crystal, space group, method, result
scandium indium bismuth oxide Sc₄InBiO, Cmcm, DFT (r2SCAN), net magnetization 0.14 T; P(E_F) 25 %
Sc₁₀Ge₃Te₃, P6̄2m, DFT (r2SCAN), net magnetization 0.11 T; P(E_F) 11 %
intermetallic NbMnPd₆, P4/mmm, DFT (r2SCAN), net magnetization 0.45 T; P(E_F) 16 %
Mn3Fe, P4/mmm, DFT (r2SCAN), net magnetization 1.31 T; P(E_F) -24 %
potassium manganese bromide K₂MnBr₅, I4mm, r2SCAN+U+rVV10, net magnetization 0.18 T
Ce5YP6, C2/m, DFT (r2SCAN), net magnetization 0.17 T; P(E_F) 86 %
sodium scandium uranium sulfide Na₄Sc₃US₈, R3̄m, DFT (r2SCAN), net magnetization 0.10 T; P(E_F) 92 %
europium rhenium hydride EuReH₉, P6₃/mmc, DFT (r2SCAN), net magnetization 0.85 T
double perovskite Ba₂ScOsO₆, -, DFT (r2SCAN), net magnetization 0.00 T
lithium manganese chromium oxide Li₃Mn₂Cr₂O₈, P1̄, r2SCAN+U, net magnetization 0.58 T
intermetallic CrMnFe₆, R3̄m, DFT (r2SCAN), net magnetization 1.95 T; P(E_F) -33 %
Fe7Co, Immm, DFT (r2SCAN), net magnetization 2.55 T; P(E_F) -57 %
Na3NpCl6, R-3, r2SCAN+rVV10, net magnetization 0.17 T
Ba4LuPt3O12, C2/m, DFT (r2SCAN), net magnetization 0.038 T; P(E_F) -68 %
gadolinium zinc iron oxide Gd₂ZnFeO₆, R3̄, r2SCAN+U, net magnetization 1.85 T; P(E_F) 100 %
Fe₃VSb₂(PO₄)₆, P1, r2SCAN+U, net magnetization 0.074 T
potassium silver plutonium chloride KAg₂PuCl₆, R3̄, r2SCAN+rVV10, net magnetization 0.21 T
manganic fluoride, P4/m, r2SCAN+U, net magnetization 0.79 T
rubidium tin vanadium chloride RbSnVCl₆, P312, r2SCAN+U+rVV10, net magnetization 0.084 T
intermetallic Ba₃SrAg, Cm, DFT (r2SCAN), net magnetization 0.014 T; P(E_F) -1 %
intermetallic Hf₂VIn, P4/mmm, DFT (r2SCAN), net magnetization 0.25 T; P(E_F) -48 %
C₁₆H₂₆Cl₂CoN₂O₂, P1̄, r2SCAN+rVV10, net magnetization 0.080 T
Ba8Rh3Au2, C2/m, DFT (r2SCAN), net magnetization 0.013 T; P(E_F) -21 %
intermetallic MnAu₈In₂, Immm, DFT (r2SCAN), net magnetization 0.26 T; P(E_F) -2 %